Computed values

Y3Mg3PdCu2 (P-62m) / DFT (r2SCAN) / a-axis resistivity at 300 K: 66 μΩ-cm / resistivity parallel to c at 300 K: 33 μΩ-cm
Nb3B2 (P4/mbm) / DFT (r2SCAN) / a-axis resistivity at 300 K: 11 μΩ-cm / resistivity parallel to c at 300 K: 6.4 μΩ-cm; vs expt.: resistivity 45 μΩ cm (300 K)
Pd2BaP2 (P4/mmm) / DFT (r2SCAN) / a-axis resistivity at 300 K: 14 μΩ-cm / resistivity parallel to c at 300 K: 36 μΩ-cm
Sn2Zr3ScC2 (P3m1) / PBEsol + SOC / a-axis resistivity at 300 K: 16 μΩ-cm / resistivity parallel to c at 300 K: 49 μΩ-cm
AlB2-type ZrB2 (P6/mmm) / DFT (r2SCAN) / a-axis resistivity at 300 K: 4.8 μΩ-cm / resistivity parallel to c at 300 K: 5.9 μΩ-cm; vs expt.: resistivity 9.2 μΩ cm (hexagonal)
ZrHf2N2 (R-3m) / PBEsol + SOC / a-axis resistivity at 300 K: 57 μΩ-cm / resistivity parallel to c at 300 K: 31 μΩ-cm
PrAuIn (P-62m) / DFT (r2SCAN) / a-axis resistivity at 300 K: 78 μΩ-cm / resistivity parallel to c at 300 K: 28 μΩ-cm
Sc4Sb3Se (Cmmm) / DFT (r2SCAN) / a-axis resistivity at 300 K: 23 μΩ-cm / b-axis resistivity at 300 K: 21 μΩ-cm / resistivity parallel to c at 300 K: 23 μΩ-cm